Simulation summary

Task: estimate the derived from DFT (r2SCAN) result for Cs2AgVS4 (space group Fddd) (start: r²SCAN).
Answer: starting DFT (r2SCAN) gap for G0W0 1.63 eV